Crystal, Space group, System, Functional, Frequency below which heat is carried (50%) [cm-1], Frequency below which heat is carried (90%) [cm-1]
CaGeSeO₆, #163, at a temperature of 300 K, r²SCAN, 95, 203
In₃Ru, #136, at a temperature of 600 K, r²SCAN, 38, 135
Ba2SiO2S2, P21/m, at 600 K, r²SCAN, 40, 146
ZnBaAsF, #129, at a temperature of 300 K, r²SCAN, 51, 109